With r2SCAN+rVV10, we obtain for Pt3Ba8S [R-3m, No. 166] a single-layer total magnetization of 1.21 μB per formula unit, a monolayer thickness between outermost atomic centers of 3.33 Å, a monolayer strain on release from the crystal of 0.2 %, an interlayer distance in the bulk crystal of 7.51 Å and a minimum interatomic separation between neighbouring layers of 4.90 Å. Calculations on Ti2CsCl7 [P2/c, No. 13] with r2SCAN+U+rVV10 yield an energy above the convex hull of 0.0 meV atom⁻¹ and a D_calc of 3.06 g/cm^3. With DFT (r2SCAN), we obtain for ZnNa3B5O10 [P21/c, No. 14] an effective mass of electrons in the [10−1] direction of 0.50 m_0, an electron effective mass along a direction 12° from [101] of 0.59 m_0 and an electron effective mass me* along the b direction of 0.61 m_0. Calculations on Sn2RhSr [Cmcm, No. 63] with DFT (r2SCAN) yield an ε2 at 3 eV excluding the intraband (Drude) term of 11 and an ε2 at 5 eV excluding the intraband (Drude) term of 6.4. With DFT (r2SCAN), we obtain for the (110) face of Heusler CrRu2Ge (CrRu2Ge termination above CrRu2Ge) a mean in-plane tensile surface stress of 2.8 N/m. With DFT (r2SCAN), we obtain for ZnRh9W2 [P4/mmm, No. 123] a real part ε1 of the complex permittivity for 633 nm light of 3.8 and an absorptive part ε2 of the complex permittivity for 633 nm light of 46. Calculations on Sn2Cs2Sb2Te [C2/m, No. 12] with hybrid DFT (HSE06) yield a calculated SOC-corrected band gap of 0.00 eV. With r2SCAN+rVV10 with HSE06 band edges, we obtain for a lithium dopant on a zinc site (Li(Zn)) in leiteite zinc metaarsenite (remark: further charges may be stable) an unpaired-spin count for q = 0 of 1 and an unpaired-spin count for q = -1 of 0.00. With DFT (PBEsol), we obtain for AgCsO2 [C2/c, No. 15] a V/N of 24.0 A^3/atom. Calculations on L12 Ni3Cr with DFT (r2SCAN) yield a magnetic moment per atom of 0.55 μ_B/atom. Calculations on a KTaO3/SrSnO3 heterostructure, pseudomorphic on KTaO3(001) with a dielectric-dependent hybrid+SOC yield a valence band discontinuity ΔEv (positive if higher in KTaO3) of 0.433 eV, a calculated energy gap of KTaO3 of 3.77 eV and a calculated energy gap of SrSnO3 of 4.53 eV. Calculations on Pt2SnVSe6 [P3m1] with r2SCAN+rVV10 yield a V/N of 21.8 A^3/atom. Calculations on the (111) face of Hf2Dy2O7 [Fd-3m, No. 227] with DFT (r2SCAN) (remark: may be polar) yield a surface energy γ of 1.61 J m-2. With r2SCAN shifted to the HSE06 gap, we obtain for Dion–Jacobson Ta2NdCsO7 [P4/mmm, No. 123] (remark: 4f levels left out) an absorption threshold for vertical transitions at α = 1 μm⁻¹ of 4.87 eV, a calculated energy difference ΔE (absorption onset minus band gap) of 1.22 eV, an absorption threshold for vertical transitions at α = 10 μm⁻¹ of 5.71 eV, a coefficient of direct absorption for 589 nm light of 0.00 per μm and a η_max of an ideal 0.5 μm thick solar cell (direct transitions only) of 0.0 %. With r2SCAN+rVV10 with HSE06 band edges, we obtain for orthorhombic Ag2BaSnS4 (010) contacted by hexagonal Ta2AlC (0001) (remark: this method failed a lab check: a barrier's change between two metals on one substrate) a ΦBn of 0.98 eV and a ΦBp of 0.34 eV. Calculations on HfSrF6 [Fm-3m, No. 225] with TPSS yield a calculated VBM–CBM gap of 7.82 eV.